formula  symmetry  theory  ε(0)
Ba₂In₂O₅ (barium indate)  P4/mmm  r²SCAN  33